In2O3 [No. 12] by r2SCAN+D4 => volume of the conventional unit cell (30 atoms) 364.7 Å³
RuTa3 [No. 123] by r2SCAN+SOC => volume of the conventional unit cell 67.13 Å³, number of atoms in the cell 4
PbSbO2I [P21/m] by DFT-HSE06 => volume of the conventional unit cell 249.9 Å³, number of atoms in the cell 10
NiSi2 [No. 225] by DFT-PBEsol => volume of the conventional unit cell 156.6 Å³, number of atoms in the cell 12
TiPbGeO5 [No. 1] by DFT-r2SCAN => volume of the conventional unit cell 204.8 Å³, number of atoms in the cell 16
LiSr2BiSe [P4/nmm] by DFT-r2SCAN => volume of the conventional unit cell 303.3 Å³, number of formula units Z 2
ZrAl2PbO6 [No. 123] by DFT-PBEsol => volume of the conventional unit cell 101.0 Å³, number of formula units Z 1
Ta3Hg [Pm-3n] by vdW-DF2 => volume of the conventional unit cell (Z = 2) 156.1 Å³, volume per atom 19.51 Å³
Zn3Hg2SeTe4 [No. 160] by DFT-r2SCAN => volume of the conventional unit cell (hexagonal axes) 903.1 Å³, number of formula units Z 3, volume per atom 30.10 Å³
ordered Hf0.5Zr0.5O2 [No. 115] by AM05 => volume of the conventional unit cell (6 atoms) 66.37 Å³, volume per atom 11.06 Å³
chalcopyrite AlAgSe2 by SCAN => volume of the conventional unit cell (Z = 4) 389.7 Å³
cubic Li3Bi [Fm-3m] by SCAN => volume of the conventional unit cell (Z = 4) 301.7 Å³
CaBa2S3 [No. 164] by PBEsol+D3(BJ) => volume of the conventional unit cell (6 atoms) 165.6 Å³
CsRbLi2Mg2O4 [Cm] by MACE-MPA-0+D3(BJ) (machine-learned potential) => volume of the conventional unit cell 293.2 Å³, number of formula units Z 2
CrNaSe2 [No. 166] by DFT-PBE => volume of the conventional unit cell (hexagonal axes) 253.1 Å³, number of formula units Z 3
garnet-type In2Ca3Ge3O12 by DFT-r2SCAN => volume of the conventional unit cell (Z = 8) 2002 Å³
RhZnNa2O4 [No. 10] by DFT-r2SCAN => volume of the conventional unit cell (Z = 1) 85.60 Å³
MnMg13 [No. 12] by PET-OMat-S (machine-learned potential) (remark: not the ground state) => volume of the conventional unit cell (Z = 2) 620.6 Å³, volume per atom 22.17 Å³
Cu3Ag2Pt [No. 187] by EAM (force field) => volume of the conventional unit cell 85.25 Å³, number of atoms in the cell 6
Nb2Cu3O8 [No. 2] by r2SCANh => volume of the conventional unit cell 148.6 Å³, number of atoms in the cell 13
Bi2Pt3Se2 [No. 199] by MACE-MPA-0 (machine-learned potential) => volume of the conventional unit cell 653.5 Å³, number of atoms in the cell 28, volume per atom 23.34 Å³
AgGaSe2 [R-3m] by DFT-r2SCAN => volume of the conventional unit cell (hexagonal axes, Z = 3) 286.9 Å³
Au3Be4In [No. 146] by DFT-PBE => volume of the conventional unit cell (hexagonal axes) 330.9 Å³, number of atoms in the cell 24, volume per atom 13.79 Å³
GaInS2Se [No. 8] by r2SCAN+SOC => volume of the conventional unit cell (Z = 2) 252.3 Å³
Ti2ZrHfN4 [No. 25] by DFT-HSE06 => volume of the conventional unit cell 84.34 Å³, number of formula units Z 1, volume per atom 10.54 Å³
Co7SrF16 [No. 1] by r2SCAN+U => volume of the conventional unit cell (Z = 1) 293.3 Å³
ReW7 [No. 115] by GFN1-xTB (tight binding) => volume of the conventional unit cell (8 atoms) 140.4 Å³, volume per atom 17.54 Å³
Li5P [P-3m1] by DFT-r2SCAN => volume of the conventional unit cell 85.86 Å³, number of atoms in the cell 6, volume per atom 14.31 Å³
IrKNa2F6 [No. 225] by DFT-PBEsol => volume of the conventional unit cell (Z = 4) 682.7 Å³
Cd6SeSTe4 [P3] by DFT-r2SCAN => volume of the conventional unit cell (12 atoms) 388.5 Å³
Sc4AsTe3 [P63/mmc] by r2SCAN+rVV10 => volume of the conventional unit cell 382.9 Å³, number of atoms in the cell 16
Th3IrTe2 [C2/m] by r2SCAN+rVV10 => volume of the conventional unit cell 735.1 Å³, number of formula units Z 4